Task: estimate the DFT (r2SCAN) result for EuYBiAuO6 in P-1, #2.
Answer: volume of the conventional unit cell (20 atoms) 292.8 Å³

Task: estimate the DFT (r2SCAN) result for thiospinel CuIr2S4 in Fd-3m, #227.
Answer: volume of the conventional unit cell 957.6 Å³, number of formula units Z 8 and volume per atom 17.10 Å³

Q: What does DFT (r2SCAN) give for GaVO4 in Cmcm?
A: The volume of the unit cell (24 atoms) is 274.8 Å³.

Task: estimate the r2SCANh result for rock-salt BaTe in Fm-3m, #225.
Answer: conventional cell volume (Z = 4) 352.0 Å³ and volume per atom 44.00 Å³

Task: estimate the DFT (r2SCAN) result for Sc3Au4 in I4/mmm, #139.
Answer: unit cell volume (14 atoms) 271.8 Å³

Task: estimate the PBE0 result for Cs2PbCdF6 in Fm-3m.
Answer: conventional cell volume 819.6 Å³ and number of formula units Z 4

Q: What does DFT (r2SCAN) give for Mg3TiIr2 in Fd-3m, #227?
A: The volume of the unit cell (Z = 16) is 1679 Å³.

Q: What does hybrid DFT (HSE06) give for Zr5Ti7O24 in Pc, #7?
A: The unit-cell volume (72 atoms) is 766.8 Å³ and the volume per atom is 10.65 Å³.

Q: What does DFT-PBEsol give for LiCu2Si in Fm-3m, #225?
A: The unit cell volume (16 atoms) is 183.2 Å³.

Q: What does DFT (r2SCAN) give for TbIr2B2 in Fddd, #70?
A: The volume of the unit cell (Z = 8) is 582.8 Å³ and the volume per atom is 14.57 Å³.

Q: What does SevenNet-0 (machine-learned potential) give for Li3Al2GaO6 in C2/m?
A: The volume of the conventional unit cell is 206.3 Å³, the number of atoms in the cell is 24 and the volume per atom is 8.595 Å³.

Q: What does DFT (r2SCAN) give for NbCrCo in Imma, #74?
A: The unit-cell volume (12 atoms) is 156.3 Å³.

Q: What does DFT-PBEsol give for AlBAs2 in R3m?
A: The unit cell volume (hexagonal axes) is 217.1 Å³, the number of formula units Z is 3 and the volume per atom is 18.09 Å³.

Q: What does r2SCAN+rVV10 give for WMoTeSeS2 in P3m1, #156?
A: The cell volume V is 244.8 Å³ and the number of formula units Z is 2.

Task: estimate the PET-OMat-S (machine-learned potential) result for VMoGe4 in P21/m, #11.
Answer: cell volume 189.6 Å³ and number of formula units Z 2

Task: estimate the MACE-MPA-0 (machine-learned potential) result for Zr2Te3 in R-3, #148.
Answer: unit-cell volume (hexagonal axes, Z = 6) 861.2 Å³

Q: What does DFT (r2SCAN) give for CsPF6 in P63/mmc?
A: The unit cell volume (16 atoms) is 270.1 Å³.

Task: estimate the DFT-PBEsol result for Nb2As2P in Cm, #8.
Answer: unit cell volume (Z = 4) 355.5 Å³

Q: What does r2SCAN+rVV10 give for V4MoC4 in I4/m, #87?
A: The conventional cell volume is 179.0 Å³, the number of formula units Z is 2 and the volume per atom is 9.946 Å³.

Task: estimate the r2SCAN+SOC result for La2S3 in Pnma, #62.
Answer: cell volume V (20 atoms) 505.4 Å³

Task: estimate the DFT (LDA) result for cubic ZnS.
Answer: unit-cell volume (Z = 4) 148.4 Å³

Task: estimate the DFT (r2SCAN) result for Sc6Ge2SiSe3 in C2/m, #12.
Answer: cell volume 499.4 Å³ and number of formula units Z 2

Task: estimate the PET-OMat-S (machine-learned potential) result for L12 Ni3Ge.
Answer: volume of the conventional unit cell (4 atoms) 45.44 Å³

Task: estimate the DFT (r2SCAN) result for NbO(AsO4) in P4/nmm.
Answer: unit-cell volume 182.4 Å³, number of atoms in the cell 14 and volume per atom 13.03 Å³